At the r2SCAN level, IrAgRb2Cl6 in P-3m1 shows a unit cell volume (10 atoms) of 286.1 Å³.
According to PET-MAD-S 1.6 (machine-learned potential), Rh2LiGe in Immm has a unit cell volume of 100.8 Å³ and a number of formula units Z of 2.
At the r2SCAN level, La2Ag4Ga3Al in P-4m2 shows a unit cell volume (10 atoms) of 211.6 Å³ and a volume per atom of 21.16 Å³.
According to PBEsol, Co2ScC in P6222 has a unit cell volume of 133.3 Å³ and a number of atoms in the cell of 12.